## Cs2F6NaZn (Fm-3m, No. 225), at 16 GPa
SevenNet-l3i5 (machine-learned potential) results
lowest zone-centre optic mode frequency (negative when imaginary): 91.90 cm^-1

## AlAu4Ge3Sr2 (P-4m2, No. 115)
DFT (r2SCAN) results
ε_2 at 0.5 eV excluding the intraband (Drude) term: 38
ε_2 at 0.75 eV excluding the intraband (Drude) term: 41
ε_2 at 1 eV excluding the intraband (Drude) term: 25
ε_2 at 1.25 eV excluding the intraband (Drude) term: 17
ε_2 at 1.5 eV excluding the intraband (Drude) term: 16
ε_2 at 2 eV excluding the intraband (Drude) term: 13

## CaGa2Ge (Pnma)
DFT (r2SCAN) results
Ca-3d N(E_F) per eV per Ca atom: 0.20
Ga-4s N(E_F) per eV per Ga atom: 0.030
Ga-4p N(E_F) per eV per Ga atom: 0.18
Ge-4s N(E_F) per eV per Ge atom: 0.064
Ge-4p N(E_F) per eV per Ge atom: 0.15

## Cu2O4W (P-1, No. 2), point defect Cl_{O}, site 2i at 0.49 0.45 0.66
r2SCAN with HSE06 band edges results
unpaired electron count at charge +1: 0.00
unpaired electron count at charge 0: 1
unpaired electron count at charge -1: 0.00

## AlO4Ta (C2/m, No. 12)
DFT (r2SCAN) results
atomisation energy per atom including spin-orbit effects: 6.94 eV per atom

## stibnite Sb2S3 (Pnma), F on S's site, site 4c at 0.38 0.25 0.56, in the growth that favours it most
r2SCAN+rVV10 with HSE06 band edges results
remark: further charges may be stable
E_f(q = +1, E_F = E_VBM): -0.56 eV
E_f(q = 0, E_F = E_VBM): 0.84 eV
E_f(q = -1, E_F = E_VBM): 2.10 eV

## C2H3AgClN (P21/m), at 1.5 GPa
rev-vdW-DF2 results
hole conductivity effective mass (directional harmonic mean): 1.830 mₑ

## SrCa2InO (P4/mmm)
r2SCAN+rVV10 results
real permittivity ε′ at 633 nm: 7.3
imaginary dielectric function ε_2(633 nm): 7.2

## Ba3YHf2O9 (P-3m1)
hybrid DFT (HSE06) results
calculated energy gap for one spin direction: 5.91 eV

## BiIn2Pt9 (P4/mmm, No. 123)
DFT (r2SCAN) results
unscreened Drude plasma energy: 2.43 eV
minimum unscreened ħω_p over polarizations: 2.17 eV
lowest volume plasmon energy E_p: 21.93 eV
−Re(ε)/Im(ε) at a wavelength of 633 nm: 0.02
percentage of solar radiation absorbed by an opaque slab: 38 %
light transmittance τ_v of a 10 nm layer: 13 %

## Cs2LiCl3 (Cmcm), interstitial H
r2SCAN, against HSE06's band edges results
defect donor level below the conduction band edge: 2.65 eV
ionisation energy of the defect's deepest level with respect to the closer band edge: 2.65 eV
acceptor ionization energy ΔE_A from the valence band edge: 3.88 eV
defect formation energy of interstitial hydrogen in the +1 charge state for E_F at the top of the valence band: -1.19 eV

## PdPt5V4 (P4/mmm, No. 123)
DFT (r2SCAN) results
Drude plasma energy ħΩ_p: 4.26 eV
square root of the mean-square Fermi velocity: 3.73 ×10⁵ m/s
interconnect figure of merit ρλ: 11.2 ×10⁻¹⁶ Ω m²
smallest intraband plasma frequency: 2.47 eV
maximum Drude plasma frequency: 4.91 eV
ρλ along the most favorable axis: 8.62 ×10⁻¹⁶ Ω m²

## wollastonite (CaO3Si) (P-1, No. 2), conduction electrons
HSE06 + SOC results
Seebeck coefficient S at T = 300 K and doping concentration 1e+18 cm⁻³: -401 μV/K
Seebeck coefficient S at T = 300 K and doping concentration 1e+19 cm⁻³: -211 μV/K
Seebeck coefficient S at T = 300 K and doping concentration 1e+20 cm⁻³: -67 μV/K

## Li4Sr3CaGa3AlN8 (P-1)
an estimate of Ce³⁺'s light (r2SCAN+U ΔSCF and a learned potential's force constants, scaled to measurement) results
predicted energy of the 5d–4f luminescence of Ce³⁺: 1.62 eV

## Ta3Te (P4/nmm, No. 129)
the RPA on formation and cohesion (on r2SCAN's orbitals) results
formation energy E_f at the RPA level: -0.18 eV per atom
E_coh (RPA): 6.79 eV per atom

## Ti3SnO7 (P21/m)
r2SCAN + SOC results
intrinsic Seebeck coefficient at 900 K: 86 μV/K

## Cu2MgSe2 (Pnnm, No. 58)
DFT (r2SCAN) results
rigidity modulus: 31.1 GPa
Young's modulus E: 82.2 GPa
Poisson's ratio: 0.32
density: 5.68 g cm⁻³
incompressibility K: 76.0 GPa
universal elastic anisotropy (A_U): 0.36

## GeNiTi (Pnma, No. 62)
DFT (r2SCAN) results
V_zz(Ti): -2.00 ×10²¹ V/m²
titanium electric field gradient (EFG) asymmetry parameter: 0.12
unsigned quadrupole coupling constant (QCC) of Ti: 11.9 MHz
highest nuclear quadrupole resonance frequency of titanium: 2.55 MHz
V_zz(Ni): 1.57 ×10²¹ V/m²
nickel electric field gradient (EFG) asymmetry parameter: 0.38

## amorphous HfO2, O vacancy, mean over sites
DFT (r2SCAN) results
remark: the same calculation in HSE06 failed its lab check; a learned potential made the glass
(2+/1+) double donor level above the valence band: 3.64 eV
(1+/0) donor level above the valence band: 3.43 eV
(0/1-) acceptor level above the valence band: 4.11 eV
(1-/2-) double acceptor level above the valence band: 4.05 eV
(2+/0) transition level above the valence band: 3.53 eV
(0/2-) transition level above the valence band: 4.08 eV

## cerussite (PbCO3) (Pnma), Li on Pb's site
r2SCAN with HSE06 band edges results
remark: further charges may be stable
zero-phonon line for electron capture in charge state 0: 3.33 eV
lattice relaxation energy for electron capture by the 0 charge state: 1.32 eV
⟨ħω⟩ (e⁻ capture, initial q = 0): 61 meV
classical electron capture barrier for charge state 0: 0.76 eV
peak emission energy E_em for electron capture at charge 0 (if radiative): 2.01 eV
300 K emission peak width (FWHM) for capture of a CBM electron by the 0 charge state: 0.74 eV

## In3O8PbRb3 (R-3m, No. 166)
r2SCAN shifted to the HSE06 gap results
threshold energy for direct absorption of 1 per micrometer: 3.43 eV
calculated optical absorption onset relative to E_g: 0.38 eV
threshold energy for direct absorption of 10 per micrometer: 4.02 eV
direct absorption coefficient at 589 nm: 0.00 per μm
photovoltaic efficiency limit of a 0.5 μm film from direct optical transitions: 1.6 %

## ThGeS (I4/mmm), holes
HSE06 + SOC results
peak τ-scaled power factor σS²/τ at 600 K: 120 ×10¹⁰ W/(m K² s)
peak τ-scaled power factor σS²/τ at 900 K: 120 ×10¹⁰ W/(m K² s)

## Hf2TlC (P63/mmc), spin-orbit: if heavy
the Boltzmann equation for a metal (r2SCAN, scaled by Ziman's formula, with PBEsol's spin-orbit correction) results
phonon-limited resistivity at 77 K from the Ziman formula (r2SCAN, including any spin-orbit correction): 2.10 micro-ohm cm

## Ba2HfOS3 (Immm)
revTPSS results
conduction-band effective mass: 0.59 mₑ